crystal  space group  functional  result
NdCrS3  Pnma  r2SCAN  Cr–S nearest-neighbor distance 2.37 angstrom; Nd–S nearest-neighbor distance 2.94 angstrom
Rb2Nb3Br9  C2/m  r2SCAN+rVV10  Nb–Br nearest-neighbor distance 2.60 angstrom; Rb–Br nearest-neighbor distance 3.30 angstrom
Ca5Bi6O8Br12  Immm  r2SCAN  Bi–O nearest-neighbor distance 2.27 angstrom; Ca–O nearest-neighbor distance 2.39 angstrom; Ca–Br nearest-neighbor distance 2.67 angstrom; Bi–Br nearest-neighbor distance 3.20 angstrom
LaYNi2Ga2  P-3m1  r2SCAN  Ni–Ga nearest-neighbor distance 2.46 angstrom; Y–Ni nearest-neighbor distance 2.98 angstrom; La–Ga nearest-neighbor distance 3.23 angstrom
MgGeP2 (magnesium germanium phosphide)  P-4m2  r2SCAN  Ge–P nearest-neighbor distance 2.36 angstrom; Mg–P nearest-neighbor distance 2.50 angstrom
YScCTe  P63mc  r2SCAN  Sc–C nearest-neighbor distance 2.46 angstrom; Y–C nearest-neighbor distance 2.52 angstrom; Sc–Te nearest-neighbor distance 2.95 angstrom
ZrAuZn4  P6/mmm  r2SCAN  nearest-neighbour Zn–Zn distance 2.48 angstrom; Au–Zn nearest-neighbor distance 2.88 angstrom; Zr–Zn nearest-neighbor distance 2.92 angstrom
Sc3RhIn3Ge2  P-62m  r2SCAN  In–Ge nearest-neighbor distance 2.70 angstrom; Rh–In nearest-neighbor distance 2.71 angstrom; Sc–Rh nearest-neighbor distance 2.86 angstrom
C15H14FNO4  Pc  r2SCAN+rVV10  C–H nearest-neighbor distance 1.08 angstrom; C–O nearest-neighbor distance 1.21 angstrom; C–N nearest-neighbor distance 1.38 angstrom; nearest-neighbour C–C distance 1.39 angstrom; C–F nearest-neighbor distance 1.39 angstrom
NdMnB4  Pbam  r2SCAN  nearest-neighbour B–B distance 1.72 angstrom; Mn–B nearest-neighbor distance 2.29 angstrom; Nd–B nearest-neighbor distance 2.69 angstrom
Sr2NiPd3Sn4  P-4m2  r2SCAN  Ni–Sn nearest-neighbor distance 2.61 angstrom; Pd–Sn nearest-neighbor distance 2.61 angstrom; Sr–Ni nearest-neighbor distance 3.49 angstrom
Pt6Ga8Al  R-3  r2SCAN  Pt–Ga nearest-neighbor distance 2.50 angstrom; Pt–Al nearest-neighbor distance 2.59 angstrom